DFT results

Co2CuGe3 (space group P4/mmm) was studied in DFT-r2SCAN, where its unit cell volume (Z = 1) equals 78.60 Å³. VTiCN (space group R3m) was studied in DFT-r2SCAN, where its unit-cell volume (hexagonal axes, Z = 3) equals 111.5 Å³. AgCuZnSiTeSe3 (space group P1) was studied in DFT-HSE06, where its unit cell volume equals 194.7 Å³, its number of formula units Z equals 1 and its volume per atom equals 24.33 Å³. Within DFT-r2SCAN, La3TaO7 (space group Cmmm) is found to have a unit-cell volume (Z = 2) of 338.4 Å³ and a volume per atom of 15.38 Å³. BiMoO3 (space group Fd-3m) was studied in r2SCAN+rVV10, where its volume of the unit cell (Z = 16) equals 1114 Å³. Within PET-OMAD-S (machine-learned potential), Cu (copper) (space group R-3m) is found to have a unit-cell volume (hexagonal axes) of 102.0 Å³ and a number of atoms in the cell of 9. Ca4NiO6 (space group R-3c) was studied in DFT-r2SCAN, where its unit cell volume (hexagonal axes) equals 792.7 Å³ and its number of atoms in the cell equals 66. ZnSnSe2 (space group Pm) was studied in DFT-PBE, where its unit cell volume (Z = 1) equals 110.5 Å³ and its volume per atom equals 27.62 Å³. ScAlN2 (space group P3m1) was studied in optB88-vdW, where its unit-cell volume equals 49.81 Å³ and its number of atoms in the cell equals 4. Within DFT-r2SCAN, Ca2CuH6 (space group Fm-3m) is found to have a unit cell volume (Z = 4) of 346.0 Å³. Nb2Mo2Se5Te3 (space group Pm) was studied in PBE+D3(BJ), where its volume of the conventional unit cell equals 263.9 Å³ and its number of formula units Z equals 1. alpha-quartz silicon(IV) oxide (space group P3_221) was studied in DFT-PBE, where its cell volume (9 atoms) equals 120.1 Å³.